formula	space group	system	method	remark	result
orthorhombic Ca2Ge	-	-	r2SCAN	-	stiffness coefficient c11 56.1 GPa; stiffness coefficient c12 21.9 GPa; stiffness coefficient c13 20.0 GPa; stiffness coefficient c22 74.8 GPa; stiffness coefficient c23 31.3 GPa; stiffness coefficient c33 72.4 GPa
Ag2GaBSe4	I-4	-	r2SCAN	-	density 5.785 g/cm^3; mean nearest-neighbour distance 2.267 Å; a 5.883 Å; unit-cell parameter c 10.15 Å; mean bond length between the Ga site and its 4 nearest neighbours 2.430 Å
tetragonal beta-Bi2O3(101) slab	-	-	r²SCAN+rVV10	-	valence band maximum below the vacuum level 4.98 eV
cubic Li2CdIn	No. 216	-	r2SCAN	-	λ_e-ph 0.358; electron mean free path at 300 K 16.06 nm
orthorhombic RuIrO4	No. 65	-	r²SCAN+rVV10	-	density 9.46 g/cm^3; energy of cohesion 5.40 eV atom⁻¹; D(E_F) 0.344 per eV per atom
monoclinic SrAgF4	No. 12	-	HSE06	-	calculated energy band gap 3.06 eV
tetragonal U2AsPS2	No. 129	1 + 1 superlattice	PET-OMat-S (machine-learned potential)	-	bulk modulus B 93 GPa
orthorhombic Sc2Ir3Si4	No. 64	-	r2SCAN	-	Sc 3d PDOS per atom integrated over occupied states 1.9; mean energy of the filled scandium 3d states measured from the Fermi level -2.45 eV; Ir 5d PDOS per atom integrated over occupied states 8.1; mean energy of the filled iridium 5d states measured from the Fermi level -3.74 eV; Si 3p PDOS per atom integrated over occupied states 2.9; mean energy of the filled silicon 3p states measured from the Fermi level -4.39 eV
trigonal MgBe2As2	No. 164	-	r2SCAN	-	bulk modulus B 82 GPa
monoclinic Mn3O2F4	No. 5	-	r²SCAN+U	-	formation energy from the elements -2.54 eV atom⁻¹
monoclinic BaAgBSe3	No. 12	-	r²SCAN+rVV10	-	Ag 4d PDOS per atom integrated over occupied states 9.8; mean energy of the filled silver 4d states measured from the valence band edge -3.97 eV; Ba 5p PDOS per atom integrated over occupied states 6.0; mean energy of the filled barium 5p states measured from the valence band edge -12.87 eV; B 2p PDOS per atom integrated over occupied states 2.3; Se 4p PDOS per atom integrated over occupied states 4.7
tetragonal Cs2US4	No. 139	-	r²SCAN+D4	doubtful	one-third of the trace of the high-frequency dielectric tensor 6.979; static refractive index n(0) averaged over directions 2.642
tetragonal Sr2Ir2AlSi	No. 99	-3% biaxial strain in the (001) plane	HSE06	-	V/N 24.2 Å³/atom
Ge(111) with a Ni2Si overlayer	-	-	r2SCAN	-	interfacial energy γ 1.04 J/m2
tetragonal Ta4Mo3	No. 139	-	HSE06	-	lowest zone-centre optic mode frequency (negative when imaginary) 31.85 1/cm
monoclinic SrGa4O7	No. 15	at 600 K	r2SCAN	-	lattice thermal conductivity κ_L in the a direction 2.3 W m⁻¹ K⁻¹; lattice thermal conductivity along the b axis 2.1 W m⁻¹ K⁻¹; κ_ph ∥ c 3.3 W m⁻¹ K⁻¹